Calculated properties

compound, symmetry, case, method, remark, result
NiPt3, Pmm2, -, r2SCAN, -, 400–700 nm absorption cross section per volume of a sphere in water in the small-particle limit 14 μm²/μm³; 700–1350 nm absorption cross section per volume of a sphere in water in the small-particle limit 2.7 μm²/μm³
Li6CdPb, R-3m, -, r2SCAN, -, 400–700 nm absorption cross section per volume of a sphere in water in the small-particle limit 33 μm²/μm³; 700–1350 nm absorption cross section per volume of a sphere in water in the small-particle limit 4.7 μm²/μm³
wurtsalt ZnZrN2, P3m1, "temperature: 300, grain: 20, mass of: N, mass: 4.0", "Boltzmann equation in r2SCAN, with N's mass set to 4", -, "wave-like tunneling fraction of the lattice thermal conductivity at 300 K from the Boltzmann transport equation in r2SCAN with the mass of one element altered 1.95 %; four-phonon scattering fraction for heat-carrying modes at 300 K from the Boltzmann transport equation with r2SCAN and an altered atomic mass for one element 9.8 %; mean free path Λ50 at which the normalized cumulative κ_lat reaches 0.5 (r²SCAN BTE, one element's mass modified, T = 300 K) 23.6 nm; lattice thermal conductivity along the a axis at 300 K from the Boltzmann transport equation in r2SCAN with the atomic mass of one element changed 10.57 W/(m·K); r2SCAN lattice thermal conductivity κ_lat in the b direction at 300 K from the Boltzmann transport equation with one element's mass altered 10.57 W/(m·K); r²SCAN Boltzmann transport lattice thermal conductivity κ_lat along c at 300 K with an artificial mass for one element 8.09 W/(m·K)"
o-HfO2, Pca2_1, F atom occupying an O lattice site neighboring an Al atom occupying a Hf lattice site, HSE06, -, μ_spin(q = +1) 1 μ_B; μ_spin(q = 0) 0 μ_B; μ_spin(q = -2) 0 μ_B
RhSbS, P213, "(110) surface, ending in S over Rh", r2SCAN, -, computed surface bandgap Eg 0.49 eV
NaSmSe2, R-3m, "interstitial Se, in the growth that favours it most", r2SCAN+rVV10 with HSE06 band edges, further charges may be stable, defect formation energy at mid-gap 1.65 eV
a-Zr2Al2O7, -, Rh atom occupying an Al site, HSE06, this method failed its lab check; a learned potential made the glass, σ of ε(+1/0) − E_VBM over sites 0.14 eV; σ of ε(0/-1) − E_VBM over sites 0.35 eV; σ of ε(-1/-2) − E_VBM over sites 0.36 eV
SrAgZn11, C2/m, -, r2SCAN, -, Bader partial charge averaged over Sr sites 1.31 e; Bader partial charge averaged over Ag sites -0.52 e; Bader partial charge averaged over Zn sites -0.07 e
"a-Si–Zr–Mg–O–N (20.8 at.% Si, 8 at.% Zr, 7.6 at.% Mg, 60.4 at.% O and 3.2 at.% N)", -, -, r2SCAN+rVV10, a learned potential made the glass, mass density (ρ) 3.295 g/cm3; Young's modulus E 96.028 GPa; average cation coordination number 4.612; average bond distance 1.861 Å; E_form -3.008 eV per atom
CaPd14Bi, P4/mmm, -, r2SCAN, -, "plasma frequency 3.13 eV; vF,rms 2.26 ×10⁵ m/s; ρ0 × λ 13.1 ×10⁻¹⁶ Ω m²; minimum plasma energy ħω_p 2.72 eV; maximum Drude plasma frequency 3.32 eV; ρλ product along the best axis 12.2 ×10⁻¹⁶ Ω m²"
BaTe4O9, C2/c, La on Ba's site, r2SCAN with HSE06 band edges, -, "zero-phonon line (ZPL) for hole capture at q = -1 2.79 eV; lattice relaxation energy for hole capture by the -1 charge state 1.30 eV; mean phonon energy Eph for capture of a hole by the -1 charge state 44 meV; ΔEb (classical, nonradiative hole capture, q = -1) 0.43 eV; peak photon energy emitted if hole capture by the -1 charge state is radiative 1.50 eV; emission FWHM at 300 K for hole capture in charge state -1 0.68 eV"
wurtzite-stannite Cu2MgSiSe4, -, -, r2SCAN's bands fitted to HSE06's (with spin-orbit coupling), -, Eg of the adopted band structure in HSE06 with spin-orbit interaction 2.11 eV